DFT results

KAgF2 (space group R-3m) by HSE06+BSE => ground-state direct-exciton binding energy 2.316 eV, lowest bright exciton energy 3.706 eV, BSE refractive index at 589 nm 1.833
α-MgH2 (space group P42/mnm) by DFT-r2SCAN => rms thermal displacement of Mg atoms parallel to c at 298 K 0.083 Å, rms displacement of Mg perpendicular to c at 298 K 0.102 Å, rms thermal displacement of H atoms parallel to c at 298 K 0.140 Å, rms displacement of H perpendicular to c at 298 K 0.160 Å